crystal & symmetry & system & theory & result \\
\hline
La$_{3}$Pd$_{3}$Zn & Cmcm, #63 & - & r²SCAN & volume 23.8 Å³/atom \\
Pm-3m ScF3(110) on F-43m InP(110) & - & - & r2SCAN+rVV10 & work of separation 0.86 J/m²; shortest distance across 2.23 Å; interface dipole 1.83 eV \\
NaAg$_{2}$ & Fd$\bar{3}$m, #227 & (100) facet, terminated by a half layer of Ag over Na & r²SCAN & outer atoms move out from slab middle (Ag) -0.11 Å \\
LaCuAgSi$_{2}$ & I$\bar{4}$m2, #119 & - & r²SCAN & bulk modulus 105 GPa \\